With DFT (PBEsol), we obtain for rhombohedral Sb (R-3m) a Drude plasma energy ħω_p averaged over directions of 2.486 eV, an ab-plane unscreened plasma frequency of 2.704 eV, an unscreened plasma frequency along c of 1.979 eV, a directionally averaged resistivity–mean free path product of 72.75 10⁻¹⁶ Ω m² and an in-plane ρλ product of 67.09 10⁻¹⁶ Ω m². With DFT (PBEsol), we obtain for D022 NbAl₃ (external pressure of 10 GPa) a Drude plasma energy ħω_p averaged over directions of 1.730 eV, an ab-plane unscreened plasma frequency of 1.699 eV, an unscreened plasma frequency along c of 1.791 eV, a directionally averaged resistivity–mean free path product of 81.94 10⁻¹⁶ Ω m² and an in-plane ρλ product of 81.68 10⁻¹⁶ Ω m². Calculations on hexagonal TiB₂ with DFT (PBE) (remark: doubtful) yield a Drude plasma energy ħω_p averaged over directions of 3.525 eV, an ab-plane unscreened plasma frequency of 3.614 eV and an unscreened plasma frequency along c of 3.342 eV.